Crystal	Space group	Method	Remark	Enthalpy of formation [eV/atom]
AlLiSiS4	I-4	r2SCAN+rVV10	-	-1.15
TiRb2ClBr5	I4mm	PBEsol	-	-1.68
ordered HgS0.8Te0.2	R3m	PBEsol	-	-0.16
VGaO4	I-4	r2SCAN	-	-2.30
Pt5Mo3	Pmm2	WC	doubtful: it includes the strain energy of another functional's geometry	-0.24
Al5ZrC4	P3m1	SCAN	doubtful: it includes the strain energy of another functional's geometry	-0.01
Ba2Cu2HfSe5	C2/m	r2SCAN+rVV10	-	-1.51
C15H14O5S	P-1	r2SCAN+rVV10	-	-0.25